Na3Fe3NiO8 in R-3m was studied in PET-OMat-S (machine-learned potential), where its cell volume (hexagonal axes) equals 509.6 Å³, its number of formula units Z equals 3 and its volume per atom equals 11.32 Å³.
Within r2SCAN+rVV10, Ag2PbInBr8 in P2/m is found to have a cell volume (Z = 1) of 362.3 Å³.
Within r²SCAN, trigonal KTl3V2O7 (potassium thallium vanadium oxide) in P3, trigonal is found to have a cell volume of 234.0 Å³ and a number of atoms in the cell of 13.
orthorhombic intermetallic MnPtNi2 in Pmmm, orthorhombic was studied in SevenNet-l3i5 (machine-learned potential) (remark: not the ground state), where its cell volume equals 50.08 Å³ and its number of atoms in the cell equals 4.
rock salt sodium chloride was studied in MACE-MPA-0 (machine-learned potential), where its cell volume equals 186.5 Å³ and its number of formula units Z equals 4.
Within MACE-MPA-0 (machine-learned potential), orthorhombic NbV2Si6 (niobium vanadium silicide) in C222, orthorhombic is found to have a cell volume (Z = 2) of 239.8 Å³.
Within PBEsol, Sc2MnRh3 in P-3m1 is found to have a cell volume of 91.34 Å³, a number of atoms in the cell of 6 and a volume per atom of 15.22 Å³.
KSi2P3 in P-4m2 was studied in r²SCAN, where its cell volume (6 atoms) equals 127.6 Å³.
Within PET-OMAD-S (machine-learned potential), monoclinic Pb4Sn4Se2Te3S3 in Pm, monoclinic is found to have a cell volume (16 atoms) of 465.0 Å³ and a volume per atom of 29.06 Å³.
monoclinic Sn2SBrCl in P2/c, monoclinic was studied in r2SCAN+rVV10, where its cell volume equals 299.1 Å³ and its number of atoms in the cell equals 10.
rhombohedral cadmium cyanamide in R-3m, rhombohedral was studied in HSE06, where its cell volume (hexagonal axes) equals 161.0 Å³, its number of atoms in the cell equals 12 and its volume per atom equals 13.42 Å³.
Within r²SCAN, triclinic Sr4BiPt4O11 (strontium bismuth platinum oxide) in P-1, triclinic is found to have a cell volume of 576.0 Å³ and a number of atoms in the cell of 40.
Within PBEsol, tetragonal intermetallic ScPt2Ag in P4/mmm, tetragonal is found to have a cell volume (4 atoms) of 65.58 Å³ and a volume per atom of 16.39 Å³.
Within PET-OMATPES (a learned potential that was trained on r2SCAN), at its own relaxed structure and not DFT's, CrB-type nickel monoboride is found to have a cell volume (8 atoms) of 63.20 Å³.
Within SevenNet-0 (machine-learned potential), tetragonal SrTiNiAs2 (strontium titanium nickel arsenide) in I-4m2, tetragonal is found to have a cell volume (Z = 2) of 203.7 Å³.
Within HSE06, NaF in P63/mmc is found to have a cell volume (Z = 2) of 60.40 Å³ and a volume per atom of 15.10 Å³.
Within WC, rhombohedral sodium yttrium chloride in R-3, rhombohedral is found to have a cell volume (hexagonal axes, 30 atoms) of 791.2 Å³ and a volume per atom of 26.37 Å³.
Within PBEsol, SrPtIn4 in Cmcm is found to have a cell volume of 575.1 Å³, a number of atoms in the cell of 24 and a volume per atom of 23.96 Å³.
Within rev-vdW-DF2, monoclinic W2Re2S3Te5 in Pm, monoclinic is found to have a cell volume (12 atoms) of 271.8 Å³.
Within HSE06, BaLuTe2H in P4/mmm is found to have a cell volume of 150.2 Å³ and a number of atoms in the cell of 5.
Within r²SCAN, rhombohedral LuMo6S8 (lutetium molybdenum sulfide) in R-3, rhombohedral is found to have a cell volume (hexagonal axes, 45 atoms) of 809.1 Å³.
Within r²SCAN, LiLaO2 in I41/amd is found to have a cell volume (16 atoms) of 254.9 Å³.
trigonal InSiCN in P3m1, trigonal was studied in HSE06, where its cell volume (4 atoms) equals 50.06 Å³ and its volume per atom equals 12.51 Å³.
Within r²SCAN, orthorhombic Re2FeB2 (rhenium iron boride) in Immm, orthorhombic is found to have a cell volume (Z = 2) of 99.80 Å³.
Within r²SCAN, orthorhombic MgHf2O5 (magnesium hafnium oxide) in Cmcm, orthorhombic is found to have a cell volume of 418.8 Å³ and a number of atoms in the cell of 32.
IrPt in I41/amd was studied in PET-MAD-S 1.6 (machine-learned potential), where its cell volume equals 117.8 Å³ and its number of atoms in the cell equals 8.
Within PET-OMAD-S (machine-learned potential), orthorhombic intermetallic SrCaGa8 in Cmmm, orthorhombic is found to have a cell volume (20 atoms) of 401.7 Å³ and a volume per atom of 20.08 Å³.
Within r²SCAN, rhombohedral Y6MoO12 (yttrium molybdenum oxide) in R-3, rhombohedral is found to have a cell volume (hexagonal axes) of 768.7 Å³, a number of atoms in the cell of 57 and a volume per atom of 13.49 Å³.
monoclinic Ag16Cd7PdSi8Se24S8 in Cm, monoclinic was studied in r2SCANh, where its cell volume (128 atoms) equals 3145 Å³ and its volume per atom equals 24.57 Å³.
Within r²SCAN, hexagonal intermetallic NbCo2 in P6_3/mmc, hexagonal (remark: doubtful) is found to have a cell volume of 157.1 Å³, a number of formula units Z of 4 and a volume per atom of 13.09 Å³.
hexagonal RbSrSb (rubidium strontium antimonide) in P6_3/mmc, hexagonal was studied in HSE06, where its cell volume (Z = 2) equals 223.3 Å³ and its volume per atom equals 37.21 Å³.
orthorhombic intermetallic TiNi3 in Pmmn, orthorhombic was studied in r²SCAN, where its cell volume equals 91.88 Å³ and its number of atoms in the cell equals 8.